With r2SCAN+rVV10 shifted to the HSE06 gap, we obtain for C7H4OCl2 in P21 an onset of direct absorption at 1 per μm of 3.62 eV, a theoretical onset above band gap of 0.04 eV, an onset of direct absorption at 10 per μm of 3.67 eV, a direct absorption at 589 nm of 0.00 per μm and an efficiency of an ideal solar cell 0.5 μm thick by direct absorption of 0.8 %.
With r2SCAN+rVV10 shifted to the HSE06 gap, we obtain for C10H13Cl3N4Ni in Cc a refractive index at long wavelengths of 1.75, an electronic permittivity of 3.05, a refractive index at 589 nm of 1.79, a birefringence at long wavelengths of 0.281, a birefringence at 589 nm of 0.307 and a Abbe number of 26.
Calculations on TaCuSi in P6<sub>3</sub>/mmc with r2SCAN meta-GGA yield a volume of 14.1 Å³ per atom.
Calculations on SrCa8Cu7F32 in Pmmm with r2SCAN+U yield a density of 3.94 g/cm³ and an energy above competing phases of 27 meV/atom.
With HSE06 + SOC, we obtain for the interface of GaP<sub>0.5625</sub>As<sub>0.4375</sub> with Ge<sub>0.96875</sub>Si<sub>0.03125</sub> on a (110) GaAs<sub>0.3125</sub>P<sub>0.6875</sub> substrate a hole barrier from the first layer into the second of -0.968 eV, a theoretical first layer's gap of 1.972 eV and a theoretical second layer's gap of 0.525 eV.
With r2SCAN+U, we obtain for double perovskite Ba2CoWO6 a field gradient Vzz (Ba) of 0.29 ×10²¹ V/m², a field gradient's asymmetry (Ba) of 0.00, a quadrupole coupling size (Ba) of 1.66 MHz, a highest NQR line (Ba) of 0.832 MHz, a field gradient Vzz (Co) of 9.63 ×10²¹ V/m² and a field gradient's asymmetry (Co) of 0.00.
Calculations on La2NiPd3Al4 in P-4m2 with r2SCAN meta-GGA yield an elastic constant (C11) of 149 GPa, an elastic constant (C12) of 73.6 GPa, an elastic constant (C13) of 87.6 GPa, an elastic constant (C33) of 134 GPa, an elastic constant (C44) of -0.1 GPa and an elastic constant (C66) of 0.0 GPa.
With r2SCAN with HSE06 band edges, we obtain for F on S's site in Cu2ZnSiTe3S in Cm (in the growth that favours it most) a formation energy with Fermi level at valence band top (charge +1) of 1.28 eV and a formation energy with Fermi level at valence band top (charge -1) of 2.95 eV.
With r2SCAN meta-GGA, we obtain for Ga<sub>2</sub>AlN<sub>3</sub> in Imm2 a largest shear thickness coupling k2 of 1.2 %, a largest clamped film e31f of 0.44 C/m² and a largest harvesting figure of 2.3 GPa.
Calculations on the C<sub>6</sub>H<sub>14</sub>N<sub>4</sub> (31-1) surface in C2/c with r2SCAN+rVV10 yield a surface energy of 0.13 J/m².
With HSE06 hybrid DFT, we obtain for ZrTaV<sub>4</sub> in Cm a volume of 15.5 Å³ per atom.
Calculations on YCu<sub>2</sub>F<sub>8</sub> in I422 with r2SCAN meta-GGA yield an interband ε2 (3 eV) of 0.46 and an interband ε2 (5 eV) of 1.8.
Calculations on Mg2Zr2Pd3 in R3m with r2SCAN meta-GGA yield a width of hyperbolic range of 0.00 eV and a mean interband ε2 from 800 to 2500 nm of 49.
Calculations on Ga3AsTe2Se in Cm with r2SCAN+rVV10 yield a bulk modulus of 42 GPa.
With r2SCAN meta-GGA, we obtain for alpha-La<sub>2</sub>W<sub>2</sub>O<sub>9</sub> an electron Frohlich coupling of 5.85, a hole Frohlich coupling of 5.40, a hole polaron binding of 342 meV and a mean longitudinal polar phonon of 58 meV.
With r2SCAN meta-GGA, we obtain for In<sub>4</sub>BP<sub>5</sub> in R3m a density of 4.503 g/cm³, a mean distance to the nearest neighbour of 2.383 Å, a lattice constant a of 4.013 Å, a lattice constant c of 49.57 Å and a mean distance from the P site to its first shell of neighbours of 2.461 Å.